mBEEF predicts that Mg₂HgZnSe₄ (magnesium mercury zinc selenide) (space group I4̄2m) has a formation energy per atom of -0.9 eV atom⁻¹.